DFT results

* PbLiNaF6 in P-31c: DFT (r2SCAN) unit cell volume (18 atoms) 241.6 Å³
* Ca16AuTi15O48 in P1: r2SCANh unit cell volume (80 atoms) 893.6 Å³